G₀W₀@r²SCAN gives palladium silicide in I4/mmm a hot-electron lifetime at 2 eV (G0W0) of 7.7 fs, a G0W0 electron inelastic mean free path at 2 eV of 9.0 nm, a G0W0 electron inelastic mean free path at 5 eV of 1.8 nm, a G0W0 hole lifetime at 2 eV of 14.1 fs and an inelastic mean free path (IMFP) of 2 eV holes from G₀W₀ of 7.8 nm.
G₀W₀@r²SCAN gives Sb1 V3 in Pm-3m a hot-electron lifetime at 2 eV (G0W0) of 4.2 fs, a G0W0 electron inelastic mean free path at 2 eV of 1.0 nm, a G0W0 electron inelastic mean free path at 5 eV of 0.9 nm, a G0W0 hole lifetime at 2 eV of 3.7 fs and an inelastic mean free path (IMFP) of 2 eV holes from G₀W₀ of 1.0 nm.